Formula  Symmetry  Functional  Result
KBeP  P-6m2  PET-MAD-S 1.6 (machine-learned potential)  cell volume V (3 atoms) 62.16 Å³
CsThAgPo3  P21/m  r2SCAN+rVV10  cell volume V (Z = 2) 488.2 Å³
Ag2CdGeTe2Se2  C2  r2SCANh  cell volume V 465.0 Å³; number of atoms in the cell 16
BaCaS2  R-3m  N12-SX  cell volume V (hexagonal axes) 332.8 Å³; number of formula units Z 3
TeAsI  P21/m  HSE06+D3  cell volume V (Z = 2) 199.4 Å³
gamma-Zn3P2O8  -  MACE-MPA-0 (machine-learned potential)  cell volume V (Z = 2) 336.3 Å³
InGaAl2P4  P3m1  PET-OMat-S (machine-learned potential)  cell volume V 177.5 Å³; number of formula units Z 1
Rb2AsI5  I4mm  r2SCAN+rVV10  cell volume V (Z = 2) 714.2 Å³
CsRbLi2SnSe4  P2  DFT-r2SCAN  cell volume V (Z = 1) 280.5 Å³
rock-salt TaC  Fm-3m  DFT-PBEsol  cell volume V (8 atoms) 87.73 Å³
Rh4Pd6CdSi5  Pm  DFT-r2SCAN  cell volume V (16 atoms) 229.3 Å³
Ir2Rh2Zn2AlIn  P-42m  BEEF-vdW  cell volume V 237.3 Å³; number of formula units Z 2; volume per atom 14.83 Å³
Mg3HfFe8  R3m  DFT-r2SCAN  cell volume V (hexagonal axes) 517.0 Å³; number of formula units Z 3
GaAlSb2  R3m  PET-OMAD-S (machine-learned potential)  cell volume V (hexagonal axes) 346.0 Å³; number of formula units Z 3
Sr3PoO6  P21/c  DFT-r2SCAN  cell volume V (Z = 2) 315.2 Å³
C15 Au2Na  -  DFT-PBEsol  cell volume V (24 atoms) 482.1 Å³
Rb4NiO4  C2/m  DFT-r2SCAN  cell volume V (18 atoms) 358.2 Å³
Rb3Sm2YO6  C2/m  DFT-r2SCAN  cell volume V (Z = 2) 427.2 Å³
HfPdSi  Pnma  PET-OMAD-S (machine-learned potential)  cell volume V (Z = 4) 189.3 Å³; volume per atom 15.77 Å³
Al3InP4  P-43m  GFN1-xTB (tight binding)  cell volume V 181.2 Å³; number of atoms in the cell 8
InGaAlN3  P21  DFT (LDA)  cell volume V (12 atoms) 143.5 Å³; volume per atom 11.96 Å³
LiLa2AgTe4  P-4  r2SCAN+rVV10  cell volume V 268.6 Å³; number of atoms in the cell 8
NbW5Ta2  I4/mmm  r2SCAN+SOC  cell volume V (Z = 2) 264.6 Å³; volume per atom 16.54 Å³
NaCl-type ScP  -  r2SCAN-L  cell volume V 149.2 Å³; number of atoms in the cell 8